With DFT-PBEsol, we obtain for CoTiLiGe (F-43m, No. 216) a unit cell volume (16 atoms) of 190.9 Å³ and a volume per atom of 11.93 Å³.

With DFT-HSE06, we obtain for Cu$_{3}$AgBa$_{4}$S$_{4}$F$_{4}$ (P4/nmm, No. 129) a cell volume V of 630.7 Å³ and a number of formula units Z of 2.

With optB86b-vdW, we obtain for ThH2Br2 (No. 164) a unit cell volume of 96.85 Å³, a number of formula units Z of 1 and a volume per atom of 19.37 Å³.

Calculations on Cr$_{8}$C$_{5}$P$_{3}$ (C2, No. 5) with DFT-r2SCAN yield a conventional cell volume (Z = 2) of 303.2 Å³ and a volume per atom of 9.474 Å³.

Calculations on GaRbCs$_{2}$F$_{6}$ (Fm-3m, No. 225) with DFT-PBE yield a volume of the conventional unit cell (Z = 4) of 817.3 Å³ and a volume per atom of 20.43 Å³.

With DFT (LDA), we obtain for Al$_{3}$B$_{3}$N$_{5}$Sb (Amm2, No. 38) a cell volume of 291.0 Å³ and a number of atoms in the cell of 24.

With DFT-r2SCAN, we obtain for CuNi$_{2}$Ba$_{2}$ (R-3m, No. 166) a conventional cell volume (hexagonal axes) of 428.9 Å³ and a number of atoms in the cell of 15.

With DFT-r2SCAN, we obtain for Fe$_{3}$MoSi$_{2}$ (P4/mmm, No. 123) a unit-cell volume of 66.16 Å³ and a number of formula units Z of 1.

Calculations on Ga3P2As (P3m1) with DFT-PBEsol yield a conventional cell volume (6 atoms) of 128.3 Å³.

With r2SCAN+U, we obtain for Ba3SrHgMn2O9 (P321) a unit cell volume (Z = 3) of 709.9 Å³.

With DFT-HSE06, we obtain for Ni3Ga2Al (P4/mmm) a conventional cell volume of 71.43 Å³ and a number of formula units Z of 1.

With r2SCAN+rVV10, we obtain for Er$_{2}$Tl$_{3}$SbS$_{6}$ (C2/m, No. 12) a unit cell volume (24 atoms) of 607.0 Å³ and a volume per atom of 25.29 Å³.

Calculations on Mg$_{2}$OS (I-42d, No. 122) with DFT-HSE06 yield a unit cell volume (16 atoms) of 261.4 Å³.

With DFT-PBEsol, we obtain for AlGaO$_{3}$ (Pna2$_{1}$, No. 33) a unit cell volume (Z = 8) of 386.8 Å³.

With DFT-r2SCAN, we obtain for Sn$_{3}$Ir$_{2}$RhTh$_{3}$ (P-62m, No. 189) a cell volume V of 204.0 Å³ and a number of formula units Z of 1.

With DFT (LDA), we obtain for Nb2CSb (R-3m) a cell volume V (hexagonal axes) of 187.4 Å³ and a number of atoms in the cell of 12.

Calculations on Dy$_{2}$CaTe$_{4}$ (P2/m, No. 10) with DFT-r2SCAN yield a cell volume of 243.0 Å³, a number of formula units Z of 1 and a volume per atom of 34.71 Å³.

With DFT-r2SCAN, we obtain for CdSrS$_{2}$ (Pnma, No. 62) a cell volume (Z = 4) of 392.2 Å³ and a volume per atom of 24.51 Å³.

With DFT-r2SCAN, we obtain for Ta$_{3}$Ca$_{2}$RbO$_{10}$ (P4/mmm, No. 123) a volume of the unit cell (Z = 1) of 230.1 Å³.

With DFT-PBEsol, we obtain for TiIrCu (Cmcm) a volume of the unit cell (Z = 4) of 164.8 Å³.

Calculations on SnFeOsZr (P-43m, No. 215) with r2SCAN+rVV10 yield a cell volume V of 253.9 Å³ and a number of atoms in the cell of 16.

With r2SCAN+rVV10, we obtain for Be10P2Se7 (P3m1) a unit cell volume (Z = 1) of 307.0 Å³.

Calculations on Ga$_{6}$O (R-3m, No. 166) with DFT-PBEsol yield a unit cell volume (hexagonal axes, Z = 6) of 857.6 Å³.

With SevenNet-l3i5 (machine-learned potential), we obtain for Ba2TiWO6 (P4/mmm) a cell volume of 138.6 Å³, a number of atoms in the cell of 10 and a volume per atom of 13.86 Å³.

With DFT (LDA), we obtain for BiAlO3 (I4/mcm) a unit cell volume of 210.1 Å³, a number of atoms in the cell of 20 and a volume per atom of 10.51 Å³.

Calculations on AlCaF$_{6}$ (Fm-3m, No. 225) with DFT-r2SCAN yield a cell volume of 527.3 Å³, a number of formula units Z of 4 and a volume per atom of 16.48 Å³.

Calculations on HoErB8 (Cmmm) with r2SCAN+rVV10 yield a conventional cell volume (Z = 4) of 396.4 Å³.

Calculations on BiSbTe$_{2}$ (P3m1, No. 156) with PBE+D3(BJ) yield a cell volume V (Z = 3) of 388.7 Å³.

Calculations on Ga$_{2}$In$_{2}$P$_{3}$Sb (Amm2, No. 38) with PBE+D4 yield a cell volume V of 397.0 Å³ and a number of formula units Z of 2.

Calculations on TlMnPdCl6 (P1) with r2SCAN+U+rVV10 yield a volume of the unit cell (9 atoms) of 241.7 Å³.

With r2SCAN+U, we obtain for CoSeO3·H2O (P-1) a unit cell volume of 209.3 Å³ and a number of formula units Z of 2.

With SCAN, we obtain for IrPt (Pmmn, No. 59) a conventional cell volume (4 atoms) of 56.79 Å³ and a volume per atom of 14.20 Å³.